## C28H22Cl2CuN6O2S2 in P-1
r2SCAN+rVV10 results
unit-cell volume (63 atoms): 659.0 Å³
volume per atom: 10.46 Å³

## Ag2CoScF7 in Imma
r2SCAN+U results
volume of the unit cell: 616.0 Å³
number of formula units Z: 4